Computed values

When ordered Ca2NCl0.5I0.5 (space group P-6m2) (-2% uniaxial strain parallel to [11-20]) is calculated with r2SCAN (remark: without LO-TO splitting), the highest Γ-point phonon frequency is 503 cm⁻¹. We ran r2SCAN on SrS2O7 (space group P-1) (remark: without LO-TO splitting) and found that its highest Γ-point phonon frequency is 1343 cm⁻¹.